Computed values

According to HSEsol, the (010) surface of Pd2Ni3GeSi3 [Amm2] (10.7 Å film) has a calculated VBM–CBM gap of 0.0 eV. According to MEAM (force field), the (100) surface of MoPt8 [I4/mmm] (8.3 Å film) has a surface energy of 2.3 J/m2. According to DFT-r2SCAN, monoclinic Mg2ZnIn3 [Cm, monoclinic] has an elastic constant C44 of 9.3 GPa, an elastic constant C55 of 9.7 GPa, an elastic constant C66 of 10.7 GPa, an elastic constant C15 of 0.6 GPa, an elastic constant C25 of 8.6 GPa and an elastic constant C35 of 0.7 GPa. At the DFT-PBEsol level, orthorhombic Mo2PtB2 [Immm, orthorhombic] shows a lowest optical phonon frequency at Γ (imaginary shown as negative) of 143.8 1/cm, a λ of 0.460 and a conduction-electron mean free path at 300 K of 4.494 nm. According to DFT-r2SCAN, a (20-25)-oriented surface of rhombohedral Mg2PtCu3 [R-3m, rhombohedral] has a surface energy of 1.6 J/m2. At the SOGGA level, rhombohedral EuCa6 [R-3, rhombohedral] shows a magnetic moment of 1.1 Bohr magnetons per atom. At the r2SCAN+rVV10 level, rhombohedral CdInSbTe [R3m, rhombohedral] shows a B/G of 2.45, a longitudinal acoustic velocity of 3.45 km/s, a transverse wave speed c_T of 1.78 km/s, a mean acoustic wave velocity of 1.99 km/s, a Debye temperature θ_D of 181 K and a minimum lattice thermal conductivity of 0.37 W/mK. According to DFT-r2SCAN, AlTi4N3 [P63/mmc] has a maximum ρλ over the transport axes of 55.4 ×10⁻¹⁶ Ω m². At the DFT-r2SCAN level, hexagonal Cu2HfAl [P6_3/mmc, hexagonal] shows an ε_1 at 633 nm of 6.3 and an optical dielectric constant (imaginary part, 633 nm) of 21. According to r2SCAN+U, triclinic CoCr2Ti3(PO4)6 [P1, triclinic] has a formation energy relative to the convex hull of 51 meV per atom and a mass density of 3.29 g cm⁻³. At the PET-OMat-S (machine-learned potential) level, P substituting for Se in a sheet of PtTa2S4Se2 (1 in 10) shows an energy of substitution of 1.2 eV. According to DFT-r2SCAN, FeCoPd2 [P4/mmm] has a bulk modulus B_0 of 181 GPa. According to r2SCAN+rVV10, tetragonal Zr2SiAsSe2 [P-4m2, tetragonal] has a wavelength of the dip in reflectivity of 600 nm and a R at the reflectance dip of 41 %. At the DFT-r2SCAN level, tetragonal Ca4GeAs [P4/mmm, tetragonal] shows a number of 4s electrons per germanium atom in filled states of 1.7, an occupied Ge 4s band center relative to the Fermi level of -8.26 eV, a number of 4p electrons per germanium atom in filled states of 4.5, an occupied Ge 4p band center relative to the Fermi level of -1.86 eV, a number of 4s electrons per arsenic atom in filled states of 1.8 and an occupied As 4s band center relative to the Fermi level of -11.17 eV. According to HSE06 with spin–orbit coupling, hole carriers in monoclinic guanidinium tribromocadmate (CdCN3H6Br3) [C2/c, monoclinic] has a peak τ-scaled power factor σS²/τ at 300 K of 20 ×10¹⁰ W/(m K² s), a peak τ-scaled power factor σS²/τ at 600 K of 20 ×10¹⁰ W/(m K² s) and a peak τ-scaled power factor σS²/τ at 900 K of 19 ×10¹⁰ W/(m K² s). According to vdW-DF3-opt2, trigonal SrK2S2 [P-3m1, trigonal] has an average volume per atom of 29 Å^3/atom.